DFT results

DFT-LDA gives Mg2SSe [P3m1] a unit-cell volume of 193.0 Å³ and a number of formula units Z of 2.
DFT (r2SCAN) predicts that Ca$_2$BiI [#166] has a volume of the unit cell (hexagonal axes, Z = 3) of 431.4 Å³ and a volume per atom of 35.95 Å³.